Calculated properties

K2HgSnSe4 (I-42m, No. 121)
functional: r2SCAN+rVV10 and r2SCAN
valence-band Fröhlich constant: 2.07
polaron binding energy for holes: 42 meV
hole effective mass including the polaron correction: 1.5 m₀
effective LO phonon energy ħω_LO: 19 meV

AgC12N2H8Cl (C2, No. 5)
functional: r2SCAN+rVV10 and r2SCAN
valence-band Fröhlich constant: 2.57
polaron binding energy for holes: 48 meV
hole effective mass including the polaron correction: 3.4 m₀
effective LO phonon energy ħω_LO: 19 meV

ZnTeF6 (R-3, No. 148)
functional: r2SCAN meta-GGA
valence-band Fröhlich constant: 5.70
effective LO phonon energy ħω_LO: 57 meV

CaBiO3 (R3, No. 146)
functional: r2SCAN meta-GGA
valence-band Fröhlich constant: 6.90
effective LO phonon energy ħω_LO: 56 meV